First-principles data

BEEF-vdW gives Hf₄C₃O in R3̄m, rhombohedral a unit cell volume (hexagonal axes) of 300.1 Å³ and a number of formula units Z of 3. SG4 predicts that rock-salt GaN in Fm3̄m, cubic has a unit cell volume (8 atoms) of 74.97 Å³. vdW-DF2 gives LaPtIrP₂ in I4̄m2, tetragonal a unit cell volume of 201.5 Å³ and a number of atoms in the cell of 10. AM05 predicts that laurite (RuS₂) has a unit cell volume (12 atoms) of 172.9 Å³.